{"formula": "tetragonal HfVSn", "sg": "I4/mmm", "xc": "PBEsol", "cell volume V (12 atoms) [Å³]": 224.6}
{"formula": "tetragonal BaGa2Po4", "sg": "I422", "xc": "r2SCAN+rVV10", "cell volume V [Å³]": 518.8, "number of formula units Z": 2, "volume per atom [Å³]": 37.06}
{"formula": "rhombohedral iridium trifluoride", "sg": "R-3c", "xc": "r2SCAN", "cell volume V (hexagonal axes, Z = 6) [Å³]": 290.2, "volume per atom [Å³]": 12.09}
{"formula": "orthorhombic In3AlP2", "sg": "Ibam", "xc": "PBEsol", "cell volume V (24 atoms) [Å³]": 550.3}
{"formula": "HfZrC2", "sg": "R-3m", "xc": "PBE", "cell volume V (hexagonal axes) [Å³]": 153.6, "number of atoms in the cell": 12}
{"formula": "trigonal Mg2FeClBr5", "sg": "P3m1", "xc": "rVV10", "cell volume V (Z = 1) [Å³]": 229.5, "volume per atom [Å³]": 25.50}
{"formula": "triclinic PtICl", "sg": "P-1", "xc": "r2SCAN", "cell volume V (18 atoms) [Å³]": 561.1}
{"formula": "cubic Sc6In2CN", "sg": "Fm-3m", "xc": "LDA", "cell volume V (Z = 4) [Å³]": 689.3}
{"formula": "Li8Cd4InSn2SbTe16", "sg": "Pm", "xc": "r2SCAN+rVV10", "cell volume V (Z = 1) [Å³]": 1062}
{"formula": "triclinic HgGaAlS3Se", "sg": "P1", "xc": "PBEsol", "cell volume V [Å³]": 160.4, "number of atoms in the cell": 7}
{"formula": "hexagonal titanium disulfide", "sg": "P63/mmc", "xc": "rev-vdW-DF2", "cell volume V (Z = 2) [Å³]": 114.1}
{"formula": "Co2Pd3Si10", "sg": "I4/mmm", "xc": "r2SCAN+rVV10", "cell volume V (30 atoms) [Å³]": 428.7}
{"formula": "orthorhombic Fe12GaGe3", "sg": "Imm2", "xc": "PET-OMat-S (machine-learned potential)", "cell volume V [Å³]": 384.0, "number of atoms in the cell": 32}
{"formula": "rhombohedral Mg6NbGa12", "sg": "R-3", "xc": "r2SCAN", "cell volume V (hexagonal axes, 57 atoms) [Å³]": 1015}
{"formula": "Hf6NiPt", "sg": "Pm-3", "xc": "r2SCAN", "cell volume V [Å³]": 153.2, "number of formula units Z": 1}
{"formula": "WMoO6", "sg": "P21/c", "xc": "r2SCAN+U", "cell volume V [Å³]": 425.6, "number of formula units Z": 4}